formula & symmetry & system & functional & result \\
\hline
(20$\bar{1}$) Ba$_{2}$Ca(BO$_{3}$)$_{2}$ surface & C2/m, no. 12 & BO-terminated, with Ba beneath & DFT (r2SCAN) & occupied surface-state energy relative to the VBM 0.31 eV; scalar surface stress ½ Tr f (positive if tensile) 1.5 N/m \\
BiAl2S4 & P4/nnc & (110)-oriented surface, top layer a half layer of Bi, then S & DFT (r2SCAN) & occupied surface-state energy relative to the VBM 0.21 eV; depth of empty surface states below the conduction band minimum 0.90 eV; scalar surface stress ½ Tr f (positive if tensile) 0.1 N/m \\
(100) C$_{7}$H$_{9}$Cl$_{4}$Hg$_{2}$NO surface & P$\bar{1}$, no. 2 & H-terminated, with Cl, O, H, Cl, C, H and HgC$_{3}$H$_{3}$ beneath & r2SCAN+rVV10 & occupied surface-state energy relative to the VBM 0.18 eV; scalar surface stress ½ Tr f (positive if tensile) 0.1 N/m \\
(100) GeO$_{2}$ surface & Pna2$_{1}$, no. 33 & O-terminated, with Ge, O and O beneath & DFT (r2SCAN) & occupied surface-state energy relative to the VBM 0.96 eV; depth of empty surface states below the conduction band minimum 0.39 eV; scalar surface stress ½ Tr f (positive if tensile) 2.0 N/m \\
(001) RbCrO$_{3}$Cl surface & P2$_{1}$/c, no. 14 & O-terminated, with RbCrCl beneath & DFT (r2SCAN) & occupied surface-state energy relative to the VBM 0.11 eV; scalar surface stress ½ Tr f (positive if tensile) 0.2 N/m \\
(010) BiSc$_{2}$IrO$_{8}$ surface & Cmmm, no. 65 & terminated by 2 O, with BiSc$_{2}$IrO$_{4}$ beneath & DFT (r2SCAN) & occupied surface-state energy relative to the VBM 0.28 eV; scalar surface stress ½ Tr f (positive if tensile) 1.0 N/m \\
potassium permanganate & Pnma & (210) facet, outermost layer O, subsurface O and KMnO2 & DFT (r2SCAN) & occupied surface-state energy relative to the VBM 0.27 eV; scalar surface stress ½ Tr f (positive if tensile) 0.4 N/m \\
(001) cryolite-type Na$_{3}$GaF$_{6}$ surface & - & Na-terminated, with F beneath & DFT (r2SCAN) & occupied surface-state energy relative to the VBM 0.29 eV; depth of empty surface states below the conduction band minimum 0.11 eV; scalar surface stress ½ Tr f (positive if tensile) -0.1 N/m \\